Simulation summary

Compound, Symmetry, System, Theory, Remark, Result
AgSe2Tm, P2_12_12_1, -, r2SCAN, -, first moment of the normalized silver partial phonon density of states 68 1/cm; first moment of the normalized thulium partial phonon density of states 95 1/cm; first moment of the normalized selenium partial phonon density of states 141 1/cm
P-3m1 PtSe2(0001) on P41212 SiO2(101), -, -, r2SCAN+rVV10 with HSE06 band edges, this method failed a lab check: a barrier's change between two metals on one substrate, Schottky barrier to the conduction band 3.30 eV; Schottky barrier to the valence band 4.25 eV
CaZrO3(010)/Au(100) interface, -, -, r2SCAN+rVV10, this method missed its lab check, bulk static εr of the film material along the surface normal 49.4; bulk high-frequency dielectric constant of the film material along the film normal 4.23
Ca2Ge7O16, P-4b2, "Pm substituting for Ca (Pm_Ca), at the chemical potential limit most favorable to the defect", r2SCAN with HSE06 band edges, further charges may be stable, formation energy ΔEf with the Fermi level at the center of the bandgap -0.85 eV
C2Hf3N, P-3m1, -, PET-OMat-S (machine-learned potential), -, cell volume per atom 12 A^3/atom
amorphous (ZrO2)0.864(Al2O3)0.136, -, -, r2SCAN+rVV10, a learned potential made the glass, specific heat capacity in the harmonic approximation at 100 K 0.179 J/g·K; specific heat capacity in the harmonic approximation at 150 K 0.290 J/g·K; specific heat capacity in the harmonic approximation at 200 K 0.380 J/g·K; specific heat capacity in the harmonic approximation at 250 K 0.447 J/g·K; specific heat capacity in the harmonic approximation at 300 K 0.497 J/g·K; specific heat capacity in the harmonic approximation at 400 K 0.561 J/g·K
Cr2NiO6Sn, R3, -, r2SCAN, -, magnetic moment 0.4 μB/atom
Hf2NSe, P6_3/mmc, -, r2SCAN, -, E_f -1.5 eV atom⁻¹